DFT results

Within r2SCAN+DMFT at 600 K with a fixed double counting, paramagnetic, Cr8Ru16CuAl7 (Fm-3m) (double counting: fixed, bands: r2scan, kelvin: 600) is found to have a paramagnetic DMFT band gap of 0.0 eV, a maximum persistent local moment μ_loc (one Cartesian component, paramagnetic DMFT) of 1.01 Bohr magnetons and a largest instantaneous local magnetic moment along one axis from DMFT of 2.15 Bohr magnetons.

MnPd6Bi intermetallic (#123) was studied in r2SCAN+DMFT at 600 K with a fixed double counting, paramagnetic, where its paramagnetic DMFT band gap equals 0.0 eV, its largest instantaneous local magnetic moment along one axis from DMFT equals 4.28 Bohr magnetons and its maximum persistent local moment μ_loc (one Cartesian component, paramagnetic DMFT) equals 4.21 Bohr magnetons.

La3TiP5 (P63/mcm) was studied in PBEsol+DMFT at 600 K with a fixed double counting, paramagnetic, where its paramagnetic DMFT band gap equals 0.0 eV, its m*/m_band (DMFT) equals 1.00, its γ_DMFT per f.u. equals 6.4 mJ/(mol K²), its largest instantaneous local magnetic moment along one axis from DMFT equals 1.55 Bohr magnetons and its maximum persistent local moment μ_loc (one Cartesian component, paramagnetic DMFT) equals 0.00 Bohr magnetons.

Within r2SCAN+DMFT at 600 K with a fixed double counting, paramagnetic, LaCoC (P42/mmc) (double counting: fixed, bands: r2scan, kelvin: 600) is found to have a paramagnetic DMFT band gap of 0.0 eV, a maximum persistent local moment μ_loc (one Cartesian component, paramagnetic DMFT) of 0.48 Bohr magnetons and a largest instantaneous local magnetic moment along one axis from DMFT of 1.47 Bohr magnetons.

Within r2SCAN+DMFT at 600 K with a fixed double counting, paramagnetic, Co2CuGaInNiTi2 (#25) (double counting: fixed, bands: r2scan, kelvin: 600) is found to have a paramagnetic DMFT band gap of 0.0 eV, a maximum persistent local moment μ_loc (one Cartesian component, paramagnetic DMFT) of 0.56 Bohr magnetons and a largest instantaneous local magnetic moment along one axis from DMFT of 1.58 Bohr magnetons.

Within PBEsol+DMFT at 600 K with a fixed double counting, paramagnetic, the tantalum manganese boride TaMn2B4 (#71) is found to have a paramagnetic DMFT band gap of 0.0 eV, a largest instantaneous local magnetic moment along one axis from DMFT of 2.48 Bohr magnetons and a DMFT persistent local moment of 1.73 Bohr magnetons.

C10Mg9N20Tc (#164) (double counting: fixed, bands: pbesol, kelvin: 600) was studied in PBEsol+DMFT at 600 K with a fixed double counting, paramagnetic, where its paramagnetic DMFT band gap equals 0.0 eV, its m*/m_band (DMFT) equals 1.75, its γ_DMFT per f.u. equals 16.0 mJ/(mol K²), its maximum persistent local moment μ_loc (one Cartesian component, paramagnetic DMFT) equals 0.54 Bohr magnetons and its largest instantaneous local magnetic moment along one axis from DMFT equals 1.45 Bohr magnetons.

Within PBEsol+DMFT at 600 K with a fixed double counting, paramagnetic, FeB-type SiTi is found to have a paramagnetic DMFT band gap of 0.0 eV, a m*/m_band (DMFT) of 1.15, a γ_DMFT per f.u. of 1.4 mJ/(mol K²), a largest instantaneous local magnetic moment along one axis from DMFT of 1.64 Bohr magnetons and a maximum persistent local moment μ_loc (one Cartesian component, paramagnetic DMFT) of 0.06 Bohr magnetons. Measurements on SiTi (Pnma) find a band gap of 0 eV (metallic, no gap).

the cobalt gallium germanide Co2Ga2Ge (#164) was studied in r2SCAN+DMFT at 600 K with a fixed double counting, paramagnetic, where its paramagnetic DMFT band gap equals 0.0 eV, its m*/m_band (DMFT) equals 1.34, its γ_DMFT per f.u. equals 9.1 mJ/(mol K²), its largest instantaneous local magnetic moment along one axis from DMFT equals 1.36 Bohr magnetons and its maximum persistent local moment μ_loc (one Cartesian component, paramagnetic DMFT) equals 0.14 Bohr magnetons.

Fe4Ru3Pd intermetallic (#187) (double counting: fixed, kelvin: 600) was studied in r2SCAN+DMFT at 600 K with a fixed double counting, paramagnetic, where its paramagnetic DMFT band gap equals 0.0 eV and its maximum persistent local moment μ_loc (one Cartesian component, paramagnetic DMFT) equals 1.45 Bohr magnetons.

Within PBEsol+DMFT at 600 K with a fixed double counting, paramagnetic, CoNiCu3 intermetallic (#166) (double counting: fixed, bands: pbesol, kelvin: 600) is found to have a paramagnetic DMFT band gap of 0.0 eV, a m*/m_band (DMFT) of 2.10, a γ_DMFT per f.u. of 34.8 mJ/(mol K²), a maximum persistent local moment μ_loc (one Cartesian component, paramagnetic DMFT) of 0.90 Bohr magnetons and a largest instantaneous local magnetic moment along one axis from DMFT of 1.65 Bohr magnetons.

Within r2SCAN+DMFT at 600 K with a fixed double counting, paramagnetic, NiRh14 intermetallic (#136) (double counting: fixed, kelvin: 600) is found to have a paramagnetic DMFT band gap of 0.0 eV and a m*/m_band (DMFT) of 1.33.